DFT results

We ran r²SCAN on orthorhombic Co5 Ga6 V1 (Immm, No. 71) (under biaxial strain of +3% in the (010) plane) and found that its magnetic moment per atom is 0.39 μB per atom.